First-principles data

zinc-blende SiSn, +1.5% (111) biaxial strain by rMS-RPBEl -> mean electron effective mass 0.14 electron masses
Mg₂CdO₃ [Immm] by r2SCAN+rVV10, without spin-orbit coupling, over all directions -> mean electron effective mass 0.30 electron masses
GaBN₂ [P4̄m2], under uniaxial strain of +2% in the [110] direction, other dimensions fixed by vdW-DF2 (remark: doubtful: the result may have an error that comes from the set-up or the analysis) -> mean electron effective mass 0.49 electron masses
K₂CaCd₂Te₄ [C2/m] by DFT-PBEsol -> mean electron effective mass 0.19 electron masses
Ge₂IBr₃ [C2/m] by r2SCAN+rVV10 -> mean electron effective mass 0.44 electron masses
anosovite-type tantalum(V) nitride, under uniaxial strain of +3% in the [001] direction by GLLB-SC -> mean electron effective mass 0.53 electron masses
zircon-type ytterbium arsenate, under uniaxial strain of +3% in the [001] direction, other dimensions fixed by MS2 -> mean electron effective mass 0.40 electron masses
BaMoO4 [I41/amd] by DFT-PBEsol -> mean electron effective mass 1.09 electron masses
Ge₂Bi₂S₂Te₃ [R3m], +1.6% (0001) biaxial strain by r2SCAN+rVV10 -> mean electron effective mass 0.23 electron masses
C19H16BrP [P21] by r2SCAN+rVV10 -> mean electron effective mass 2.00 electron masses
BaCaAg₄S₄ [C2/m] by DFT-r2SCAN -> mean electron effective mass 0.20 electron masses
Cs₂FeGeTe₄ [I4̄2m] by DFT-r2SCAN (remark: doubtful) -> mean electron effective mass 1.37 electron masses
CH₇N₅O₃ [P1̄] by r2SCAN+rVV10 -> mean electron effective mass 5.50 electron masses
cubic BZO by vdW-DF-C09 -> mean electron effective mass 0.47 electron masses
ZnSiSb2 [I-42d] by DFT-HSE06 -> mean electron effective mass 0.16 electron masses
C9H13ClNO2P [P-1] by r2SCAN+rVV10 -> mean electron effective mass 49.00 electron masses
Ra₃CaSn₂O₆ [P3̄m1] by DFT-r2SCAN -> mean electron effective mass 0.63 electron masses
Ge₂MoF₈ [P1̄] by r2SCAN+U+rVV10 -> mean electron effective mass 8.90 electron masses
Sr(BrO3)2·H2O [C2/c] by DFT-r2SCAN -> mean electron effective mass 1.40 electron masses
AgGeO₃ [Pmma] by r2SCAN+rVV10 -> mean electron effective mass 1.70 electron masses
alpha-cristobalite silicon dioxide, applied [001]–[110] shear of +1.5% by DFT-r2SCAN -> mean electron effective mass 0.53 electron masses [observed: SiO2 (amorphous): electron mass 0.5 m_e (film, tunnelling effective mass, thermally grown thin oxide, Fowler-Nordheim tunnelling)]
Cs₂InH₅ [P4/mmm], under uniaxial strain of +2% in the [110] direction by DFT-PBEsol -> mean electron effective mass 0.39 electron masses
KNaO [P4/nmm] by DFT-r2SCAN -> mean electron effective mass 0.39 electron masses
C10H14Cl2F5N3Ti [C2/c] by r2SCAN+rVV10 -> mean electron effective mass 8.40 electron masses